Simulation summary

[DFT (r2SCAN)] La2Rh3CuAs4 [P-4m2]: optical reflectivity R at 450 nm = 41 %, optical reflectivity R at 550 nm = 37 %, optical reflectivity R at 633 nm = 41 %, optical reflectivity R at 650 nm = 43 %
[DFT (r2SCAN)] Ba6Sc2Al4O15 [P2/c]: m_e* (DOS) = 0.80 mₑ, conduction-band effective DOS at room temperature = 1.8e+19 cm^-3, splitting between the lowest and second-lowest conduction bands = 0.00 eV, effective mass of holes = 3.4 mₑ, DOS effective mass m*_DOS (holes) = 4.5 mₑ, effective density of states in the valence band at room temperature = 2.4e+20 cm^-3
[OFR2] CrCo3 [Pm-3m] (remark: doubtful: the cell isn't fully relaxed): DOS within ~0.4 eV of E_F = 1.339 states/eV per atom, largest atomic spin magnetic moment = 1.547 μB
[r²SCAN with HSE06 band edges] BaGa2Ge2O8 [P21/c], K on Ba's site (remark: further charges may be stable): PL FWHM (300 K, electron capture, initial charge 0) = 0.70 eV
[DFT (r2SCAN)] Rb3La2PuO6 [C2/m]: closest Pu–O contact distance = 2.39 Å, closest La–O contact distance = 2.46 Å, closest Rb–O contact distance = 2.95 Å
[DFT (r2SCAN)] YPd5Sn [P4/mmm]: C11 = 175 GPa, C12 = 110 GPa, C13 = 116 GPa, C33 = 178 GPa, C44 = 63.4 GPa, C66 = 61.2 GPa
[DFT (r2SCAN)] Tl2MgSnS4 [I-42m]: crystallographic density D_x = 5.50 g/cc, formation energy with respect to competing phases = 26 meV atom⁻¹, cohesion energy = 3.40 eV per atom
[r²SCAN shifted to the HSE06 gap] MgInTiS4 [Imma]: calculated absorption onset relative to the band gap = 0.18 eV, direct optical absorption onset E_onset at 10 μm⁻¹ = 1.85 eV, 589 nm absorption coefficient due to k-conserving transitions = 19 per μm, ideal solar cell efficiency η (thickness L = 0.5 μm, direct absorption) = 23.0 %